DFT results

## tantalum chromium carbide Ta₂Cr₂C₃ (#166), wavelength: 555, thickness: 200
GGA-PBEsol results
CIE b*: 4
C*ab: 4
solar absorption efficiency of a flat surface: 42 %
visible light transmission (VLT) at 200 nm film thickness: 0.00 %
spectral width of the hyperbolic region: 0.37 eV
reflectivity difference ΔR between polarisations at λ = 555 nm: 2 points